First-principles data

At the rev-vdW-DF2 level, a 2D sheet of rhombohedral germanium(II) selenide (3-layer-thick film) shows a cleavage energy of 0.89 J/m².
At the DFT (LDA) level, a 2D sheet of hexagonal gallium monotelluride (3-layer-thick film) shows a cleavage energy of 0.15 J/m².